When Cu12MnZn3 (P4/mmm) is calculated with r2SCAN, the energy above the ground-state hull is 12 meV per atom, the cohesive energy per atom is 3.45 eV/atom, the Fermi-level density of states is 0.30 per eV per atom, the γ_bare is 11.2 mJ/(mol K²) and the calculated density is 8.75 g/cm^3.